Ho2O3 in Ia-3, at 600 K; r2SCAN; third-order anharmonic force in classically sampled thermal configurations as a percent of the harmonic force: 20; four-phonon share of heat-carrying phonon scattering in per cent: 5; percentage of lattice thermal conductivity from wave-like tunnelling: 14
Sm3NiAlS7 in P63, at 600 K; r2SCAN; third-order anharmonic force in classically sampled thermal configurations as a percent of the harmonic force: 25; four-phonon share of heat-carrying phonon scattering in per cent: 8; percentage of lattice thermal conductivity from wave-like tunnelling: 25
As2CaF2Fe2Sr in P4mm, T = 300 K; r2SCAN; third-order anharmonic force in classically sampled thermal configurations as a percent of the harmonic force: 20; four-phonon share of heat-carrying phonon scattering in per cent: 16; percentage of lattice thermal conductivity from wave-like tunnelling: 3
CrVO4-type TiPO4 in Cmcm, at 300 K; r2SCAN+U; third-order anharmonic force in classically sampled thermal configurations as a percent of the harmonic force: 13; four-phonon share of heat-carrying phonon scattering in per cent: 4; percentage of lattice thermal conductivity from wave-like tunnelling: 2
BN2Na3 in P2_1/c, T = 300 K; r2SCAN; third-order anharmonic force in classically sampled thermal configurations as a percent of the harmonic force: 20; four-phonon share of heat-carrying phonon scattering in per cent: 15; percentage of lattice thermal conductivity from wave-like tunnelling: 22
B6Ba7O18Ti in R-3, T = 600 K; r2SCAN; third-order anharmonic force in classically sampled thermal configurations as a percent of the harmonic force: 20; four-phonon share of heat-carrying phonon scattering in per cent: 20; percentage of lattice thermal conductivity from wave-like tunnelling: 57
HfZr3O8 in I-42m, at 300 K; r2SCAN; third-order anharmonic force in classically sampled thermal configurations as a percent of the harmonic force: 12; four-phonon share of heat-carrying phonon scattering in per cent: 13; percentage of lattice thermal conductivity from wave-like tunnelling: 23
Rh2O3(III)-type In2O3, T = 300 K; r2SCAN; third-order anharmonic force in classically sampled thermal configurations as a percent of the harmonic force: 16; four-phonon share of heat-carrying phonon scattering in per cent: 3; percentage of lattice thermal conductivity from wave-like tunnelling: 7
AgHfS4Y in Imma, T = 300 K; r2SCAN; third-order anharmonic force in classically sampled thermal configurations as a percent of the harmonic force: 20; four-phonon share of heat-carrying phonon scattering in per cent: 10; percentage of lattice thermal conductivity from wave-like tunnelling: 9
AsNiO4 in I4_1md, T = 300 K; r2SCAN+U; third-order anharmonic force in classically sampled thermal configurations as a percent of the harmonic force: 12; four-phonon share of heat-carrying phonon scattering in per cent: 6; percentage of lattice thermal conductivity from wave-like tunnelling: 3
Hf2K2O5 in Pnna, T = 300 K; r2SCAN; third-order anharmonic force in classically sampled thermal configurations as a percent of the harmonic force: 16; four-phonon share of heat-carrying phonon scattering in per cent: 8; percentage of lattice thermal conductivity from wave-like tunnelling: 28
Ba2TeS in R-3m, at 300 K; r2SCAN+rVV10; third-order anharmonic force in classically sampled thermal configurations as a percent of the harmonic force: 20; four-phonon share of heat-carrying phonon scattering in per cent: 9; percentage of lattice thermal conductivity from wave-like tunnelling: 2
Li3LaBi2 in P-3m1, at 600 K; r2SCAN; third-order anharmonic force in classically sampled thermal configurations as a percent of the harmonic force: 29; four-phonon share of heat-carrying phonon scattering in per cent: 37; percentage of lattice thermal conductivity from wave-like tunnelling: 8
cubic In2S4Zn, T = 300 K; r2SCAN; third-order anharmonic force in classically sampled thermal configurations as a percent of the harmonic force: 18; four-phonon share of heat-carrying phonon scattering in per cent: 9; percentage of lattice thermal conductivity from wave-like tunnelling: 6
ZnRuSbO6 in P42nm, at 600 K; r2SCAN; third-order anharmonic force in classically sampled thermal configurations as a percent of the harmonic force: 20; four-phonon share of heat-carrying phonon scattering in per cent: 10; percentage of lattice thermal conductivity from wave-like tunnelling: 11
α-VO(SO4) in P4/n, at 600 K; r2SCAN+U+rVV10; third-order anharmonic force in classically sampled thermal configurations as a percent of the harmonic force: 18; four-phonon share of heat-carrying phonon scattering in per cent: 22; percentage of lattice thermal conductivity from wave-like tunnelling: 7
Mg5CdS6 in C2/m, at 600 K; r2SCAN; third-order anharmonic force in classically sampled thermal configurations as a percent of the harmonic force: 28; four-phonon share of heat-carrying phonon scattering in per cent: 20
Sr3AlN3 in P63/m, at 600 K; r2SCAN; third-order anharmonic force in classically sampled thermal configurations as a percent of the harmonic force: 24; four-phonon share of heat-carrying phonon scattering in per cent: 11; percentage of lattice thermal conductivity from wave-like tunnelling: 12
GePdS2Se in C2/m, T = 300 K; r2SCAN+rVV10; third-order anharmonic force in classically sampled thermal configurations as a percent of the harmonic force: 17; four-phonon share of heat-carrying phonon scattering in per cent: 10; percentage of lattice thermal conductivity from wave-like tunnelling: 0.00
Ba2S2Se2Sn in P2_1/m, T = 300 K; r2SCAN+rVV10; third-order anharmonic force in classically sampled thermal configurations as a percent of the harmonic force: 20; four-phonon share of heat-carrying phonon scattering in per cent: 19; percentage of lattice thermal conductivity from wave-like tunnelling: 18
calcio-olivine (Ca2O4Si), T = 600 K; r2SCAN; third-order anharmonic force in classically sampled thermal configurations as a percent of the harmonic force: 20; four-phonon share of heat-carrying phonon scattering in per cent: 9; percentage of lattice thermal conductivity from wave-like tunnelling: 16
FeMoO7V in P-1, T = 300 K; r2SCAN+U; third-order anharmonic force in classically sampled thermal configurations as a percent of the harmonic force: 15
IrLuO6Sr2 in P2_1/c, T = 300 K; r2SCAN; third-order anharmonic force in classically sampled thermal configurations as a percent of the harmonic force: 15; four-phonon share of heat-carrying phonon scattering in per cent: 7; percentage of lattice thermal conductivity from wave-like tunnelling: 10
BaGa2S2Se2 in Cccm, T = 600 K; r2SCAN+rVV10; third-order anharmonic force in classically sampled thermal configurations as a percent of the harmonic force: 26; four-phonon share of heat-carrying phonon scattering in per cent: 14; percentage of lattice thermal conductivity from wave-like tunnelling: 9
BaSe4Y2 in Pnma, T = 300 K; r2SCAN+rVV10; third-order anharmonic force in classically sampled thermal configurations as a percent of the harmonic force: 18; four-phonon share of heat-carrying phonon scattering in per cent: 7; percentage of lattice thermal conductivity from wave-like tunnelling: 8
Y3BiS6 in R-3, at 300 K; r2SCAN+rVV10; third-order anharmonic force in classically sampled thermal configurations as a percent of the harmonic force: 18; four-phonon share of heat-carrying phonon scattering in per cent: 5; percentage of lattice thermal conductivity from wave-like tunnelling: 9
KLaP2S6 in P21/c, at 600 K; r2SCAN; third-order anharmonic force in classically sampled thermal configurations as a percent of the harmonic force: 24; four-phonon share of heat-carrying phonon scattering in per cent: 12; percentage of lattice thermal conductivity from wave-like tunnelling: 34
CaCoN in P4_2/mmc, T = 300 K; r2SCAN; third-order anharmonic force in classically sampled thermal configurations as a percent of the harmonic force: 16; four-phonon share of heat-carrying phonon scattering in per cent: 6; percentage of lattice thermal conductivity from wave-like tunnelling: 2
ZrMo2O8 in C2/c, at 300 K; r2SCAN; third-order anharmonic force in classically sampled thermal configurations as a percent of the harmonic force: 14; four-phonon share of heat-carrying phonon scattering in per cent: 22; percentage of lattice thermal conductivity from wave-like tunnelling: 21
Ga3In2P3S3 in Pmm2, T = 600 K; r2SCAN; third-order anharmonic force in classically sampled thermal configurations as a percent of the harmonic force: 24; four-phonon share of heat-carrying phonon scattering in per cent: 33; percentage of lattice thermal conductivity from wave-like tunnelling: 5
Ag2GeMnS4 in I-4, T = 300 K; r2SCAN; third-order anharmonic force in classically sampled thermal configurations as a percent of the harmonic force: 23; four-phonon share of heat-carrying phonon scattering in per cent: 31; percentage of lattice thermal conductivity from wave-like tunnelling: 21
Mg3ZnSe4 in P-43m, at 600 K; r2SCAN+rVV10; third-order anharmonic force in classically sampled thermal configurations as a percent of the harmonic force: 30; four-phonon share of heat-carrying phonon scattering in per cent: 27; percentage of lattice thermal conductivity from wave-like tunnelling: 3